| Compound | Symmetry | Method | Ratio of the lowest phonon gap's upper edge to its lower (1 if there is no gap) by r2SCAN | Top of the phonon spectrum by r2SCAN [cm⁻¹] | Lowest optical phonon at Γ (negative if imaginary) by r2SCAN [cm⁻¹] | Mean frequency of H's phonons by r2SCAN [cm⁻¹] |
|---|---|---|---|---|---|---|
| cubic NiYbH3 | Pm-3m | r²SCAN, harmonic | 3.13 | 1305 | 137 | 927 |
| perovskite NiLiH3 | - | r²SCAN, harmonic | 2.07 | 1824 | 222 | 1007 |